Computed values

Task: estimate the DFT (r2SCAN) result for tetragonal VMo₄Cr (space group P4/mmm).
Answer: unscreened plasma energy of free electrons 7.27 eV, least unscreened plasma energy over polarisations 7.15 eV, lowest plasmon 11.15 eV, sunlight absorbed by an opaque piece 34 %, daylight through a 10 nm film 12 % and width of hyperbolic range 0.00 eV

Q: What does r2SCAN+rVV10 give for tetragonal In₁₅SnBi₄ (space group P4/mmm)?
A: The unscreened plasma energy of free electrons is 7.22 eV, the least unscreened plasma energy over polarisations is 7.14 eV, the lowest plasmon is 11.31 eV, the plasmonic quality −ε1/ε2 at 633 nm is 1.2, the sunlight absorbed by an opaque piece is 16 % and the daylight through a 10 nm film is 12 %.